[r2SCAN meta-GGA] Ca3Ni2In7 (Cmmm): interband contribution to ε2 at 0.5 eV = 64, interband contribution to ε2 at 0.75 eV = 56, interband contribution to ε2 at 1 eV = 50, interband contribution to ε2 at 1.25 eV = 40, interband contribution to ε2 at 1.5 eV = 32, interband contribution to ε2 at 2 eV = 16
[r²SCAN+rVV10] BiMnSe2 (R-3m): interband contribution to ε2 at 0.5 eV = 46, interband contribution to ε2 at 0.75 eV = 34, interband contribution to ε2 at 1 eV = 16, interband contribution to ε2 at 1.25 eV = 12, interband contribution to ε2 at 1.5 eV = 11, interband contribution to ε2 at 2 eV = 11
[r2SCAN meta-GGA] VRh2Cu (P4/mmm, no. 123): interband contribution to ε2 at 0.5 eV = 42, interband contribution to ε2 at 0.75 eV = 58, interband contribution to ε2 at 1 eV = 62, interband contribution to ε2 at 1.25 eV = 58, interband contribution to ε2 at 1.5 eV = 54, interband contribution to ε2 at 2 eV = 49
[r2SCAN meta-GGA] Ca3NiCu2Al6 (R-3m, no. 166): interband contribution to ε2 at 0.5 eV = 46, interband contribution to ε2 at 0.75 eV = 34, interband contribution to ε2 at 1 eV = 35, interband contribution to ε2 at 1.25 eV = 35, interband contribution to ε2 at 1.5 eV = 29, interband contribution to ε2 at 2 eV = 16
[r2SCAN meta-GGA] TaNbSn (I4mm, no. 107): interband contribution to ε2 at 0.5 eV = 8.6, interband contribution to ε2 at 0.75 eV = 33, interband contribution to ε2 at 1 eV = 34, interband contribution to ε2 at 1.25 eV = 33, interband contribution to ε2 at 1.5 eV = 28, interband contribution to ε2 at 2 eV = 24
[r2SCAN meta-GGA] SrAg2GaAl (P4/nmm, no. 129): interband contribution to ε2 at 0.5 eV = 80, interband contribution to ε2 at 0.75 eV = 51, interband contribution to ε2 at 1 eV = 34, interband contribution to ε2 at 1.25 eV = 29, interband contribution to ε2 at 1.5 eV = 19, interband contribution to ε2 at 2 eV = 10
[r2SCAN meta-GGA] Hf3Cu4Ge4 (Immm, no. 71): interband contribution to ε2 at 0.5 eV = 48, interband contribution to ε2 at 0.75 eV = 28, interband contribution to ε2 at 1 eV = 26, interband contribution to ε2 at 1.25 eV = 20, interband contribution to ε2 at 1.5 eV = 17, interband contribution to ε2 at 2 eV = 18
[r2SCAN meta-GGA] Ir3B2 (Fdd2, no. 43): interband contribution to ε2 at 0.5 eV = 65, interband contribution to ε2 at 0.75 eV = 41, interband contribution to ε2 at 1 eV = 36, interband contribution to ε2 at 1.25 eV = 29, interband contribution to ε2 at 1.5 eV = 28, interband contribution to ε2 at 2 eV = 20
[r2SCAN meta-GGA] Pa2O4F (R-3m, no. 166): interband contribution to ε2 at 3 eV = 0.34, interband contribution to ε2 at 5 eV = 6.1
[r2SCAN meta-GGA] La2Ni3PtSi4 (P-4m2, no. 115): interband contribution to ε2 at 3 eV = 11, interband contribution to ε2 at 5 eV = 10
[r2SCAN meta-GGA] RuRhZnSi (F-43m, no. 216): interband contribution to ε2 at 3 eV = 13, interband contribution to ε2 at 5 eV = 7.2
[r²SCAN+rVV10] LaY2Te4 (Cmcm): interband contribution to ε2 at 3 eV = 9.8, interband contribution to ε2 at 5 eV = 9.0
[r2SCAN meta-GGA] Zr2Au (C2/m, no. 12): interband contribution to ε2 at 3 eV = 15, interband contribution to ε2 at 5 eV = 7.4
[r2SCAN meta-GGA] Pd4AuGa (Cmmm, no. 65): interband contribution to ε2 at 3 eV = 10, interband contribution to ε2 at 5 eV = 5.6
[r2SCAN meta-GGA] CaLaPt2Si2 (P-3m1): interband contribution to ε2 at 3 eV = 5.1, interband contribution to ε2 at 5 eV = 5.3
[r2SCAN meta-GGA] Ag6Al5 (P-1, no. 2): interband contribution to ε2 at 0.5 eV = 125, interband contribution to ε2 at 0.75 eV = 81, interband contribution to ε2 at 1 eV = 54, interband contribution to ε2 at 1.25 eV = 38, interband contribution to ε2 at 1.5 eV = 27, interband contribution to ε2 at 2 eV = 18
[r2SCAN meta-GGA] Ag4Au3Zn4 (Imm2, no. 44): interband contribution to ε2 at 3 eV = 5.6, interband contribution to ε2 at 5 eV = 3.8
[r2SCAN meta-GGA] Mg14ZrCu (Amm2, no. 38): interband contribution to ε2 at 0.5 eV = 144, interband contribution to ε2 at 0.75 eV = 94, interband contribution to ε2 at 1 eV = 75, interband contribution to ε2 at 1.25 eV = 56, interband contribution to ε2 at 1.5 eV = 38, interband contribution to ε2 at 2 eV = 19
[r2SCAN meta-GGA] ScZrAs2 (R-3m, no. 166): interband contribution to ε2 at 3 eV = 11, interband contribution to ε2 at 5 eV = 11
[r2SCAN meta-GGA] Zr3Ru5Si2 (P4/mbm): interband contribution to ε2 at 0.5 eV = 19, interband contribution to ε2 at 0.75 eV = 18, interband contribution to ε2 at 1 eV = 21, interband contribution to ε2 at 1.25 eV = 22, interband contribution to ε2 at 1.5 eV = 21, interband contribution to ε2 at 2 eV = 26
[r2SCAN meta-GGA] Y2MgNi2 (P4/mbm, no. 127): interband contribution to ε2 at 0.5 eV = 92, interband contribution to ε2 at 0.75 eV = 50, interband contribution to ε2 at 1 eV = 44, interband contribution to ε2 at 1.25 eV = 34, interband contribution to ε2 at 1.5 eV = 27, interband contribution to ε2 at 2 eV = 17
[r2SCAN meta-GGA] Y3NiAl3Ge2 (P-62m, no. 189): interband contribution to ε2 at 3 eV = 17, interband contribution to ε2 at 5 eV = 8.4
[r2SCAN meta-GGA] Zr3Ga (I4/mmm, no. 139): interband contribution to ε2 at 3 eV = 16, interband contribution to ε2 at 5 eV = 9.6
[r2SCAN meta-GGA] CaAu6Si2 (P4/mmm): interband contribution to ε2 at 0.5 eV = 48, interband contribution to ε2 at 0.75 eV = 31, interband contribution to ε2 at 1 eV = 25, interband contribution to ε2 at 1.25 eV = 28, interband contribution to ε2 at 1.5 eV = 29, interband contribution to ε2 at 2 eV = 17
[r2SCAN meta-GGA] CaRh2Al2 (P4/mbm, no. 127): interband contribution to ε2 at 0.5 eV = 31, interband contribution to ε2 at 0.75 eV = 25, interband contribution to ε2 at 1 eV = 17, interband contribution to ε2 at 1.25 eV = 17, interband contribution to ε2 at 1.5 eV = 20, interband contribution to ε2 at 2 eV = 14
[r2SCAN meta-GGA] SrMg5Ge2 (Immm, no. 71): interband contribution to ε2 at 3 eV = 21, interband contribution to ε2 at 5 eV = 3.8
[r2SCAN meta-GGA] Ca3PtAl3 (C2/m, no. 12): interband contribution to ε2 at 3 eV = 5.8, interband contribution to ε2 at 5 eV = 4.7
[r2SCAN meta-GGA] BiIn2MoO8 (Cmmm, no. 65): interband contribution to ε2 at 3 eV = 2.9, interband contribution to ε2 at 5 eV = 2.1
[r2SCAN meta-GGA] LaZr2Ga2 (I4/mmm): interband contribution to ε2 at 0.5 eV = 36, interband contribution to ε2 at 0.75 eV = 29, interband contribution to ε2 at 1 eV = 28, interband contribution to ε2 at 1.25 eV = 18, interband contribution to ε2 at 1.5 eV = 13, interband contribution to ε2 at 2 eV = 13
[r²SCAN+rVV10] Ba5AcS6 (C2/m): interband contribution to ε2 at 3 eV = 0.03, interband contribution to ε2 at 5 eV = 3.2
[r2SCAN meta-GGA] La8AgIn2 (Immm): interband contribution to ε2 at 3 eV = 10, interband contribution to ε2 at 5 eV = 4.6
[r2SCAN meta-GGA] ordered Zr0.25Ti0.75Ni3 (P4/mmm, no. 123): interband contribution to ε2 at 0.5 eV = 3.9, interband contribution to ε2 at 0.75 eV = 8.7, interband contribution to ε2 at 1 eV = 21, interband contribution to ε2 at 1.25 eV = 43, interband contribution to ε2 at 1.5 eV = 49, interband contribution to ε2 at 2 eV = 53